PBEsol predicts that orthorhombic Cd1 Eu1 Ge1 S4 (Ama2) has a formation energy from the elements of -1.00 eV atom⁻¹.

r2SCAN+U predicts that KV4O10 (Cmcm) has an imaginary part of the interband dielectric function at 3 eV of 0.79 and an imaginary part of the interband dielectric function at 5 eV of 4.9.

SevenNet-0 (machine-learned potential) predicts that orthorhombic Al3 Cu1 Ni4 (Pmmm) has an atomic volume of 11.8 A^3/atom.

r2SCAN predicts that orthorhombic Ag5 Pt1 Zn6 (Immm) has an imaginary part of the interband dielectric function at 3 eV of 8.8 and an imaginary part of the interband dielectric function at 5 eV of 3.9.